With HSE06, we obtain for monoclinic BaBiO4B (C2/m) a calculated band gap of 4.14 eV.
Calculations on Bi3AsS6 (Cmc21) with HSE06 yield a calculated band gap of 1.95 eV.
With HSE06, we obtain for monoclinic LiRbH2Br2Cl2 (C2) (+1.2% uniaxial strain along [010]) a calculated band gap of 5.66 eV.
Calculations on rhombohedral SnGeF6 (R-3) with HSE06 yield a calculated band gap of 5.98 eV.